Simulation summary

r²SCAN+rVV10 with HSE06 band edges predicts that As on Ge's site in delta-GeS2 (space group I41/acd) has a ZPL for capture of a valence-band hole (initial charge state 0) of 1.71 eV, an E_rel (h⁺ capture at q = 0) of 0.65 eV, an avg. phonon energy (h⁺ capture at q = 0) of 30 meV, a lower bound on the electron–phonon coupling strength (Huang–Rhys S) for hole capture at defect charge 0 of 21.7, a classical barrier ΔEb for non-radiative hole capture in the 0 charge state of 0.43 eV and a luminescence band maximum for radiative capture of a hole by the defect with charge 0 of 1.06 eV.

r²SCAN with HSE06 band edges gives a N dopant on an O site in rhombohedral perovskite GaLaO₃ an E_ZPL (electron capture, initial charge 0) of 3.52 eV, a lattice relaxation energy for electron capture by the 0 charge state of 0.96 eV, an avg. phonon energy (e⁻ capture at q = 0) of 52 meV, a Huang–Rhys factor S (lower bound, electron capture, q = 0) of 18.7 and a PL band maximum ħω_max for radiative capture of a CBM electron in charge state 0 of 2.56 eV.

r²SCAN with HSE06 band edges predicts that N on the Al site in 3C-AlN has a ZPL for capture of a valence-band hole (initial charge state 0) of 2.40 eV, an E_rel (h⁺ capture at q = 0) of 1.20 eV, an avg. phonon energy (h⁺ capture at q = 0) of 46 meV, a lower bound on the electron–phonon coupling strength (Huang–Rhys S) for hole capture at defect charge 0 of 25.8, a classical barrier ΔEb for non-radiative hole capture in the 0 charge state of 0.30 eV and a luminescence band maximum for radiative capture of a hole by the defect with charge 0 of 1.20 eV.

r²SCAN with HSE06 band edges predicts that a N dopant on an O site in MgO₆P₂ (space group C2/c, No. 15) (Wyckoff position 8f (0.08, 0.11, 0.15)) (remark: further charges may be stable) has an E_ZPL (electron capture, initial charge 0) of 5.25 eV, a lattice relaxation energy for electron capture by the 0 charge state of 1.40 eV, an avg. phonon energy (e⁻ capture at q = 0) of 98 meV, a Huang–Rhys factor S (lower bound, electron capture, q = 0) of 14.3, a classical barrier for nonradiative electron capture in the 0 charge state of 2.64 eV and a PL band maximum ħω_max for radiative capture of a CBM electron in charge state 0 of 3.85 eV.

r²SCAN with HSE06 band edges gives an O monovacancy in γ-Ba₄O₉Ta₂ (space group P6₃/m, No. 176) (6h site at (0.47, 0.05, 0.25)) (remark: From another starting structure this defect rearranged the whole cell, so a lower form exists, its energies are upper limits, and its levels may be wrong) a ZPL for capture of a valence-band hole (initial charge state +1) of 3.18 eV, an E_rel (h⁺ capture at q = +1) of 1.20 eV, an avg. phonon energy (h⁺ capture at q = +1) of 49 meV, a lower bound on the electron–phonon coupling strength (Huang–Rhys S) for hole capture at defect charge +1 of 24.4, a classical barrier ΔEb for non-radiative hole capture in the +1 charge state of 0.82 eV and a luminescence band maximum for radiative capture of a hole by the defect with charge +1 of 1.98 eV.

r²SCAN with HSE06 band edges predicts that a N dopant on an O site in Al₂Ca₃O₆ (space group I4/mmm, No. 139) (Wyckoff 4e, x = 0, y = 0, z = 0.3) has an E_ZPL (electron capture, initial charge 0) of 2.80 eV, a lattice relaxation energy for electron capture by the 0 charge state of 1.19 eV, an avg. phonon energy (e⁻ capture at q = 0) of 58 meV, a Huang–Rhys factor S (lower bound, electron capture, q = 0) of 20.6 and a PL band maximum ħω_max for radiative capture of a CBM electron in charge state 0 of 1.61 eV.

r²SCAN+rVV10 with HSE06 band edges gives In vacancy in Ba2BiInSe5 (space group Cmc21) (remark: further charges may be stable) a ZPL for capture of a valence-band hole (initial charge state -3) of 0.89 eV, an E_rel (h⁺ capture at q = -3) of 0.33 eV, an avg. phonon energy (h⁺ capture at q = -3) of 13 meV, a lower bound on the electron–phonon coupling strength (Huang–Rhys S) for hole capture at defect charge -3 of 25.8, a classical barrier ΔEb for non-radiative hole capture in the -3 charge state of 0.25 eV and a luminescence band maximum for radiative capture of a hole by the defect with charge -3 of 0.57 eV.

DD-RSH-CAM gives a Ba dopant on an In site in bixbyite In₂O₃ (space group Ia-3, No. 206) (8a site at (0, 0, 0)) (remark: further charges may be stable) an E_ZPL (electron capture, initial charge 0) of 1.88 eV, a lattice relaxation energy for electron capture by the 0 charge state of 1.45 eV, an avg. phonon energy (e⁻ capture at q = 0) of 42 meV, a Huang–Rhys factor S (lower bound, electron capture, q = 0) of 34.1 and a classical barrier for nonradiative electron capture in the 0 charge state of 0.03 eV.

r²SCAN with HSE06 band edges gives an O monovacancy in O₉Sr₃W₂ (space group C2/c, No. 15) (Wyckoff position 8f (0.16, 0.01, 0.41)) (remark: further charges may be stable) a ZPL for capture of a valence-band hole (initial charge state +1) of 3.42 eV, an E_rel (h⁺ capture at q = +1) of 1.14 eV, an avg. phonon energy (h⁺ capture at q = +1) of 71 meV, a lower bound on the electron–phonon coupling strength (Huang–Rhys S) for hole capture at defect charge +1 of 16.1, a classical barrier ΔEb for non-radiative hole capture in the +1 charge state of 1.13 eV and a luminescence band maximum for radiative capture of a hole by the defect with charge +1 of 2.28 eV.

DD-RSH-CAM predicts that an As dopant on an O site in OZn (remark: further charges may be stable) has a ZPL for capture of a valence-band hole (initial charge state -1) of 2.91 eV and an avg. phonon energy (h⁺ capture at q = -1) of 52 meV.

r²SCAN with HSE06 band edges predicts that N on O's site in BaTiO3 (space group C2221) (site 8c at 0.25 0.08 0.08) (remark: further charges may be stable) has an E_ZPL (electron capture, initial charge 0) of 2.19 eV.

r²SCAN with HSE06 band edges gives P on Ge's site in chalcopyrite CdGeP2 (space group I-42d) a ZPL for capture of a valence-band hole (initial charge state 0) of 1.45 eV, an E_rel (h⁺ capture at q = 0) of 0.41 eV, an avg. phonon energy (h⁺ capture at q = 0) of 26 meV, a lower bound on the electron–phonon coupling strength (Huang–Rhys S) for hole capture at defect charge 0 of 15.5, a classical barrier ΔEb for non-radiative hole capture in the 0 charge state of 0.67 eV and a luminescence band maximum for radiative capture of a hole by the defect with charge 0 of 1.05 eV.

r²SCAN+rVV10 with HSE06 band edges predicts that a Bi monovacancy in BiIO₄ (space group Pca2₁, No. 29) has an E_ZPL (electron capture, initial charge +1) of 1.98 eV, a lattice relaxation energy for electron capture by the +1 charge state of 1.58 eV, an avg. phonon energy (e⁻ capture at q = +1) of 74 meV and a classical barrier for nonradiative electron capture in the +1 charge state of 0.02 eV.

r²SCAN with HSE06 band edges gives Ce on Zr's site in reidite (ZrSiO4) (space group I41/a) a ZPL for capture of a valence-band hole (initial charge state -1) of 3.71 eV, an E_rel (h⁺ capture at q = -1) of 0.81 eV, an avg. phonon energy (h⁺ capture at q = -1) of 81 meV, a lower bound on the electron–phonon coupling strength (Huang–Rhys S) for hole capture at defect charge -1 of 10.0, a classical barrier ΔEb for non-radiative hole capture in the -1 charge state of 2.62 eV and a luminescence band maximum for radiative capture of a hole by the defect with charge -1 of 2.91 eV.

r²SCAN with HSE06 band edges gives an Al dopant on a Ge site in Ge₂O₆Ti (space group C2/c, No. 15) an E_ZPL (electron capture, initial charge 0) of 3.50 eV, a lattice relaxation energy for electron capture by the 0 charge state of 1.42 eV, an avg. phonon energy (e⁻ capture at q = 0) of 58 meV, a Huang–Rhys factor S (lower bound, electron capture, q = 0) of 24.4, a classical barrier for nonradiative electron capture in the 0 charge state of 0.77 eV and a PL band maximum ħω_max for radiative capture of a CBM electron in charge state 0 of 2.09 eV.

r²SCAN with HSE06 band edges predicts that a Li dopant on a Hg site in ordered Mg₀.₅Hg₀.₂₅Cd₀.₂₅S (space group I-42m, No. 121) has an E_ZPL (electron capture, initial charge 0) of 1.99 eV, a lattice relaxation energy for electron capture by the 0 charge state of 0.83 eV, an avg. phonon energy (e⁻ capture at q = 0) of 26 meV, a Huang–Rhys factor S (lower bound, electron capture, q = 0) of 32.2, a classical barrier for nonradiative electron capture in the 0 charge state of 0.41 eV and a PL band maximum ħω_max for radiative capture of a CBM electron in charge state 0 of 1.16 eV.

r²SCAN with HSE06 band edges predicts that a Cu interstitial in o-O₅P₂ has an E_ZPL (electron capture, initial charge +2) of 5.50 eV, a lattice relaxation energy for electron capture by the +2 charge state of 1.17 eV, an avg. phonon energy (e⁻ capture at q = +2) of 83 meV, a Huang–Rhys factor S (lower bound, electron capture, q = +2) of 14.0, a classical barrier for nonradiative electron capture in the +2 charge state of 4.02 eV and a PL band maximum ħω_max for radiative capture of a CBM electron in charge state +2 of 4.33 eV.

HSE predicts that a W dopant on a Nb site in R-Nb₂O₅ (remark: further charges may be stable) has a ZPL for capture of a valence-band hole (initial charge state 0) of 3.31 eV, an E_rel (h⁺ capture at q = 0) of 0.91 eV, an avg. phonon energy (h⁺ capture at q = 0) of 95 meV, a lower bound on the electron–phonon coupling strength (Huang–Rhys S) for hole capture at defect charge 0 of 9.6, a classical barrier ΔEb for non-radiative hole capture in the 0 charge state of 1.57 eV and a luminescence band maximum for radiative capture of a hole by the defect with charge 0 of 2.40 eV.

r²SCAN with HSE06 band edges predicts that a native Ge interstitial in GeN₆Sr₇ (space group Pbcn, No. 60) has a ZPL for capture of a valence-band hole (initial charge state +1) of 1.32 eV, an E_rel (h⁺ capture at q = +1) of 0.45 eV, an avg. phonon energy (h⁺ capture at q = +1) of 50 meV, a lower bound on the electron–phonon coupling strength (Huang–Rhys S) for hole capture at defect charge +1 of 8.9, a classical barrier ΔEb for non-radiative hole capture in the +1 charge state of 0.43 eV and a luminescence band maximum for radiative capture of a hole by the defect with charge +1 of 0.87 eV.

r²SCAN with HSE06 band edges predicts that a Ni dopant on a vanadium site in Bi₄O₁₁V₂ (space group P-1, No. 2) has a ZPL for capture of a valence-band hole (initial charge state -3) of 1.85 eV, an E_rel (h⁺ capture at q = -3) of 0.77 eV, an avg. phonon energy (h⁺ capture at q = -3) of 55 meV, a classical barrier ΔEb for non-radiative hole capture in the -3 charge state of 0.38 eV, a luminescence band maximum for radiative capture of a hole by the defect with charge -3 of 1.08 eV and a FWHM at 300 K of the luminescence from hole capture by a centre of charge -3 of 0.54 eV.

DD-RSH-CAM gives Nb on Zr's site in Zr3GeO8 (space group I-42m) (site 2a at 0 0 0) a ZPL for capture of a valence-band hole (initial charge state 0) of 3.60 eV, an E_rel (h⁺ capture at q = 0) of 0.89 eV, an avg. phonon energy (h⁺ capture at q = 0) of 76 meV, a lower bound on the electron–phonon coupling strength (Huang–Rhys S) for hole capture at defect charge 0 of 11.6, a classical barrier ΔEb for non-radiative hole capture in the 0 charge state of 2.08 eV and a luminescence band maximum for radiative capture of a hole by the defect with charge 0 of 2.71 eV.

r²SCAN with HSE06 band edges gives Sc on Hf's site in HfO2 (space group Pca21) an E_ZPL (electron capture, initial charge 0) of 5.17 eV, a lattice relaxation energy for electron capture by the 0 charge state of 1.13 eV, an avg. phonon energy (e⁻ capture at q = 0) of 52 meV, a Huang–Rhys factor S (lower bound, electron capture, q = 0) of 21.8, a classical barrier for nonradiative electron capture in the 0 charge state of 3.62 eV and a PL band maximum ħω_max for radiative capture of a CBM electron in charge state 0 of 4.04 eV.

HSE gives a Ca dopant on a Si site in 4H-CSi (space group P6₃mc, No. 186) (2a site at (0, 0, 0)) a ZPL for capture of a valence-band hole (initial charge state -2) of 1.61 eV, an E_rel (h⁺ capture at q = -2) of 0.40 eV, an avg. phonon energy (h⁺ capture at q = -2) of 65 meV, a lower bound on the electron–phonon coupling strength (Huang–Rhys S) for hole capture at defect charge -2 of 6.1, a classical barrier ΔEb for non-radiative hole capture in the -2 charge state of 0.92 eV and a luminescence band maximum for radiative capture of a hole by the defect with charge -2 of 1.21 eV.

DD-RSH-CAM gives a native Ti interstitial in tetragonal perovskite O₃PbTi an E_ZPL (electron capture, initial charge +4) of 2.16 eV and an emission FWHM at 300 K for electron capture in charge state +4 of 0.66 eV.

r²SCAN with HSE06 band edges predicts that a F monovacancy in topaz-type Al₂F₂GeO₄ (remark: further charges may be stable) has a ZPL for capture of a valence-band hole (initial charge state 0) of 5.39 eV, an E_rel (h⁺ capture at q = 0) of 2.00 eV, an avg. phonon energy (h⁺ capture at q = 0) of 62 meV, a lower bound on the electron–phonon coupling strength (Huang–Rhys S) for hole capture at defect charge 0 of 32.5, a classical barrier ΔEb for non-radiative hole capture in the 0 charge state of 1.43 eV and a luminescence band maximum for radiative capture of a hole by the defect with charge 0 of 3.39 eV.

r²SCAN with HSE06 band edges gives Mg on Y's site in YInO3 (space group P63cm) (site 2a at 0 0 0) an E_ZPL (electron capture, initial charge 0) of 2.39 eV, a lattice relaxation energy for electron capture by the 0 charge state of 0.95 eV, an avg. phonon energy (e⁻ capture at q = 0) of 47 meV, a Huang–Rhys factor S (lower bound, electron capture, q = 0) of 19.9, a classical barrier for nonradiative electron capture in the 0 charge state of 0.55 eV and a PL band maximum ħω_max for radiative capture of a CBM electron in charge state 0 of 1.45 eV.

r²SCAN with HSE06 band edges gives a Si dopant on a N site in Ba₃N₈O₆P₆ (space group P-3, No. 147) (6g site at (0.02, 0.33, 0.4)) a ZPL for capture of a valence-band hole (initial charge state -1) of 3.12 eV, an E_rel (h⁺ capture at q = -1) of 0.78 eV, an avg. phonon energy (h⁺ capture at q = -1) of 82 meV, a lower bound on the electron–phonon coupling strength (Huang–Rhys S) for hole capture at defect charge -1 of 9.5 and a luminescence band maximum for radiative capture of a hole by the defect with charge -1 of 2.34 eV.

r²SCAN with HSE06 band edges gives a S monovacancy in ordered ZnSe₀.₂₅S₀.₇₅ (space group R3m, No. 160) (3a site at (0, 0, 0.56)) (remark: further charges may be stable) a ZPL for capture of a valence-band hole (initial charge state +1) of 1.64 eV, an E_rel (h⁺ capture at q = +1) of 1.06 eV, an avg. phonon energy (h⁺ capture at q = +1) of 16 meV, a lower bound on the electron–phonon coupling strength (Huang–Rhys S) for hole capture at defect charge +1 of 65.7, a classical barrier ΔEb for non-radiative hole capture in the +1 charge state of 0.08 eV and a luminescence band maximum for radiative capture of a hole by the defect with charge +1 of 0.58 eV.

r²SCAN+rVV10 with HSE06 band edges predicts that In on Ag's site in Ag2In2Te3S (space group C2) (remark: further charges may be stable) has a ZPL for capture of a valence-band hole (initial charge state 0) of 0.80 eV, an E_rel (h⁺ capture at q = 0) of 0.29 eV, an avg. phonon energy (h⁺ capture at q = 0) of 14 meV, a classical barrier ΔEb for non-radiative hole capture in the 0 charge state of 0.22 eV, a luminescence band maximum for radiative capture of a hole by the defect with charge 0 of 0.51 eV and a FWHM at 300 K of the luminescence from hole capture by a centre of charge 0 of 0.29 eV.

r²SCAN with HSE06 band edges predicts that Cl on S's site in SrS2 (space group I4/mcm) (remark: further charges may be stable) has an E_ZPL (electron capture, initial charge 0) of 1.41 eV, a lattice relaxation energy for electron capture by the 0 charge state of 0.59 eV, an avg. phonon energy (e⁻ capture at q = 0) of 28 meV, a Huang–Rhys factor S (lower bound, electron capture, q = 0) of 21.0, a classical barrier for nonradiative electron capture in the 0 charge state of 0.28 eV and a PL band maximum ħω_max for radiative capture of a CBM electron in charge state 0 of 0.81 eV.

r²SCAN with HSE06 band edges predicts that a Sr monovacancy in Hf₃O₁₂SnSr₄ (space group P-1, No. 2) (site multiplicity 2, Wyckoff letter i, coordinates 0.5, 0.03, 0.25) (remark: further charges may be stable) has an E_ZPL (electron capture, initial charge -1) of 4.74 eV, a lattice relaxation energy for electron capture by the -1 charge state of 1.18 eV, an avg. phonon energy (e⁻ capture at q = -1) of 49 meV, a Huang–Rhys factor S (lower bound, electron capture, q = -1) of 24.2, a classical barrier for nonradiative electron capture in the -1 charge state of 2.69 eV and a PL band maximum ħω_max for radiative capture of a CBM electron in charge state -1 of 3.56 eV.

r²SCAN+rVV10 with HSE06 band edges gives a native N interstitial in beta-BrNZr (remark: further charges may be stable) an E_ZPL (electron capture, initial charge +1) of 1.29 eV, a lattice relaxation energy for electron capture by the +1 charge state of 0.84 eV, an avg. phonon energy (e⁻ capture at q = +1) of 42 meV, a Huang–Rhys factor S (lower bound, electron capture, q = +1) of 20.3 and a classical barrier for nonradiative electron capture in the +1 charge state of 0.06 eV.